First-principles data

According to r2SCAN+rVV10, a SrSiO3(10-1)/MgB4(100) stack has a work of separation of 0.73 J/m^2 and a minimum interfacial distance of 1.46 Å.
At the r2SCAN+rVV10 level, a Pt(111)/Fe4N(111) stack shows a work of separation of 5.29 J/m^2, a minimum interfacial distance of 2.58 Å and a ΔΦ (Pt relative to Fe4N) of 0.987 eV.
At the r2SCAN+rVV10 level, a V3S(110)/CdTe(100) stack, lattice match 2 (remark: this method failed a lab check: work of separation) shows a work of separation of 1.48 J/m^2.
At the r2SCAN+rVV10 level, P42/mnm CoF2(100) on P-3m1 CaMg2Bi2(0001) shows a work of separation of 0.969 J/m^2, a minimum interfacial distance of 1.86 Å and an interface dipole potential of 1.03 eV.
According to r2SCAN+rVV10, a CdBr2(0001) [4H polytype]/CsS(010) stack has a work of separation of 0.184 J/m^2, a minimum interfacial distance of 3.32 Å and an interface dipole potential of 0.250 eV.
According to r2SCAN+rVV10, a BiOBr(001)/TlInS2(0001) stack has a work of separation of 0.194 J/m^2, a minimum interfacial distance of 3.61 Å and an interface dipole potential of 0.335 eV.
According to r2SCAN+rVV10, an Ag2ZnSnS4(001)/LaScO3(100) stack has a work of separation of 0.58 J/m^2, a minimum interfacial distance of 2.29 Å and an interface dipole potential of 0.65 eV.
At the r2SCAN+rVV10 level, a PtCoO2(01-12)/Mg(0001) stack shows a work of separation of 2.58 J/m^2, a minimum interfacial distance of 2.02 Å and a ΔΦ (PtCoO2 relative to Mg) of 1.21 eV.
According to r2SCAN+rVV10, a SrTe(100)/Ba2ZnAs2(010) stack has a work of separation of 0.774 J/m^2, a minimum interfacial distance of 3.36 Å and an interface dipole potential of 0.834 eV.
According to r2SCAN+rVV10, a WB2(0001)/YSF(0001) stack (remark: this method failed a lab check: work of separation) has a work of separation of 1.11 J/m^2.
According to r2SCAN+rVV10, a GaAs(110)/Ca2SnO4(010) stack, lattice match 2 has a work of separation of 1.56 J/m^2, a minimum interfacial distance of 1.90 Å and an interface dipole potential of -0.0986 eV.